Computed values

Calculations on orthorhombic CuRh₂O₆ (Pmn2₁) with r2SCAN shifted to the HSE06 gap yield a calculated onset above band gap of 0.19 eV, an onset of direct absorption at 10 per μm of 0.85 eV, a direct absorption at 589 nm of 76 per μm and an efficiency of an ideal solar cell 0.5 μm thick by direct absorption of 17.7 %. With r2SCAN shifted to the HSE06 gap, we obtain for monoclinic Sr₃ZnSi₂ (P2₁/c) a calculated onset above band gap of 0.08 eV, an onset of direct absorption at 10 per μm of 1.28 eV, a direct absorption at 589 nm of 35 per μm and an efficiency of an ideal solar cell 0.5 μm thick by direct absorption of 30.2 %. With r2SCAN+U+rVV10 shifted to the HSE06 gap, we obtain for trigonal FeIrCl₆ (P3̄1c) a calculated onset above band gap of 0.06 eV, an onset of direct absorption at 10 per μm of 2.11 eV, a direct absorption at 589 nm of 9.7 per μm and an efficiency of an ideal solar cell 0.5 μm thick by direct absorption of 18.7 %. Calculations on monoclinic YIn₃S₆ (P2₁/m) with r2SCAN shifted to the HSE06 gap yield a calculated onset above band gap of 0.32 eV, an onset of direct absorption at 10 per μm of 3.00 eV, a direct absorption at 589 nm of 0.00 per μm and an efficiency of an ideal solar cell 0.5 μm thick by direct absorption of 14.4 %. With r2SCAN+U shifted to the HSE06 gap, we obtain for triclinic Ti₆VO₁₂ (P1̄) a calculated onset above band gap of 0.07 eV, an onset of direct absorption at 10 per μm of 1.44 eV, a direct absorption at 589 nm of 12 per μm and an efficiency of an ideal solar cell 0.5 μm thick by direct absorption of 30.4 %. Calculations on orthorhombic K₅OBrCl₂ (Immm) with r2SCAN+rVV10 shifted to the HSE06 gap yield a calculated onset above band gap of 0.68 eV, an onset of direct absorption at 10 per μm of 6.31 eV, a direct absorption at 589 nm of 0.00 per μm and an efficiency of an ideal solar cell 0.5 μm thick by direct absorption of 4.7 %. With r2SCAN+rVV10 shifted to the HSE06 gap, we obtain for triclinic USnBr₆ (P1̄) a calculated onset above band gap of 0.58 eV, an onset of direct absorption at 10 per μm of 4.87 eV, a direct absorption at 589 nm of 0.00 per μm and an efficiency of an ideal solar cell 0.5 μm thick by direct absorption of 3.5 %. With r2SCAN+rVV10 shifted to the HSE06 gap, we obtain for orthorhombic Fr₂TeS₂ (Cmc2₁) a calculated onset above band gap of 0.05 eV, an onset of direct absorption at 10 per μm of 2.66 eV, a direct absorption at 589 nm of 0.00 per μm and an efficiency of an ideal solar cell 0.5 μm thick by direct absorption of 18.3 %.